Computed values

## intermetallic Hf2Ir2Sn (space group P4/mbm)
DFT-r2SCAN results
ρλ figure of merit along the worst transport axis: 55.1 ×10⁻¹⁶ Ω m²

## BaCu3O4 (barium copper oxide) (space group Cmmm)
DFT-r2SCAN results
avg. Bader charge (Ba): 1.59 e
avg. Bader charge (Cu): 1.07 e
avg. Bader charge (O): -1.20 e

## intermetallic Pt2Zn (space group P2/m)
DFT-r2SCAN results
C44: 58.6 GPa
C55: 44.7 GPa
C66: 90.2 GPa
C15: -27.1 GPa
C25: 20.8 GPa
C35: -8.3 GPa

## Nd2MnIr4As3 (neodymium manganese iridium arsenide) (space group P-4m2)
DFT-PBEsol results
net magnetic moment μ: 0.87 Bohr magnetons per atom

## Cs2Mg2SnTe4 (space group C2/m)
MS0 results
formation energy: -0.91 eV atom⁻¹

## intermetallic CaAu3Ga2 (space group P6_3/mmc)
DFT-r2SCAN results
width of the photon-energy range with hyperbolic dispersion: 0.00 eV
mean interband ε″ (800–2500 nm): 35

## HfSiTe (space group P4/nmm), electrons
HSE06+SOC results
S (600 K, doping 1e+18 cm⁻³): -4 μV K⁻¹
S (600 K, doping 1e+20 cm⁻³): -3 μV K⁻¹

## Hf6AlGaN (space group F-43m)
DFT-HSE06 results
calculated VBM–CBM gap: 0.00 eV

## intermetallic Y4Rh7Sn6 (space group Im-3m)
DFT-r2SCAN results
ratio of absorption cross-section to particle volume for a small sphere suspended in water at wavelengths of 400 to 700 nm: 15 μm²/μm³
ratio of absorption cross-section to particle volume for a small sphere suspended in water at wavelengths of 700 to 1350 nm: 4.2 μm²/μm³

## AgCuF5 (silver copper fluoride) (space group P-1)
r2SCAN+U results
E_above_hull: 1 meV/atom
D_calc: 4.66 g/cc

## ordered Sc0.25Al0.75N (space group Cm)
DFT-r2SCAN results
bulk-to-shear modulus ratio: 2.08
P-wave velocity V_P: 9.60 km/s
transverse acoustic velocity: 5.20 km/s
Debye sound velocity v_D: 5.80 km/s
Debye temperature (Θ_D): 769 K
κ_ph,min: 2.2 W/m·K

## β-Si3N4 (space group P63/m), P on Si's site next to P on Si's site
DFT-HSE06 results
remark: some electrons of P_Si–P_Si(-4) may be the host's own; P_Si–P_Si(-4) may not be converged
charge-state transition level (2-/4-) referenced to the VBM: 5.40 eV
charge-state transition level (2-/4-) under the CBM: 0.37 eV